GdCoO<sub>3</sub> in R-3c by a learned potential, quasi-harmonic to first order, on a structure that the potential relaxed and DFT didn't => orientationally averaged coefficient of linear thermal expansion α at 300 K from a machine-learned interatomic potential 10.1 ×10⁻⁶ K⁻¹, MLIP-predicted mode-averaged Gruneisen parameter at T = 300 K 2.10, thermal pressure coefficient at 300 K from a machine-learning potential 6.46 MPa/K, lattice thermal expansion coefficient (1/a)(da/dT) at 300 K with an ML potential 0.0 ×10⁻⁶ K⁻¹, MLIP-predicted axial thermal expansion coefficient α<sub>b</sub> at 300 K 0.0 ×10⁻⁶ K⁻¹, thermal expansion coefficient along the c axis at 300 K from a machine-learned potential 30.4 ×10⁻⁶ K⁻¹
HgZn<sub>4</sub>Cl<sub>6</sub> in P-4m2, wavelength: 633, thickness: 10 by DFT-r2SCAN => smallest principal plasma frequency ħω_p 0.01 eV, ratio of the second-largest to the largest principal plasma energy 1, spectral width of the transparent region above the lowest plasmon frequency 3.08 eV, reflectance (633 nm) 52 %, localised surface plasmon Q factor (−ε<sub>1</sub>/ε<sub>2</sub>) for 633 nm light 1.68, perceptual lightness L* 75
B2 LiAg, +2% equibiaxial strain in (110), other strain components zero by DFT-PBEsol => lowest q = 0 optical phonon frequency ν<sub>opt</sub> (minus sign if imaginary) 309.9 cm^-1
HgCrF8 in P-1 by DFT-HSE06 => calculated minimum direct band gap 0.75 eV
CsYTe2 in P63/mmc, start: r²SCAN by GW (G₀W₀@r²SCAN) => calculated band-gap energy 2.64 eV
Ba<sub>7</sub>HfSn<sub>6</sub>O<sub>21</sub> in R-3 by DFT-HSE06 => magnetization M 0.00 Bohr magnetons per atom
Lu<sub>3</sub>Ni<sub>3</sub>Ga<sub>8</sub> in Immm by DFT-r2SCAN => ρ 9.17 g/cm³, ΔE vs. competing phases 19 meV per atom, cohesive energy 4.14 eV/atom, DOS(E<sub>F</sub>) 0.35 per eV per atom
LuGeCl7 in P-3 by DD-RSH-CAM with spin-orbit coupling => calculated band-gap energy 9.09 eV
RbPbF3 in R3c by DFT-r2SCAN => highest piezoelectric coupling k² for thickness-longitudinal vibration 14.9 %, largest d<sub>33</sub> over all crystal orientations 61.9 pC/N, maximum longitudinal piezoelectric stress coefficient 0.92 C m⁻², maximum e<sub>31</sub>,f 1.11 C m⁻², highest longitudinal piezoelectric g constant 313.5 mV m/N, largest ratio of the squared effective piezoelectric coefficient e<sub>31</sub>,f to the absolute permittivity 9.6 GPa
LiCuHf<sub>2</sub>Se<sub>5</sub> in Cmcm, sheet, 1 ML by DFT-HSE06 => calculated lowest direct band-gap energy E<sub>dir</sub> 1.159 eV
V2Re2RuSi in Cmmm by DFT-r2SCAN => magnetization M 0.00 Bohr magnetons per atom
BaAlGa in P-6m2 by DFT-r2SCAN => lowest q = 0 optical phonon frequency ν<sub>opt</sub> (minus sign if imaginary) 86.84 cm^-1, phonon-induced electrical resistivity parallel to the basal plane at 300 K 57.15 μΩ-cm, phonon-limited electrical resistivity ρ<sub>c</sub> at 300 K 199.5 μΩ-cm, electron-phonon coupling constant λ 0.451, average distance an electron travels between collisions at 300 K 4.424 nm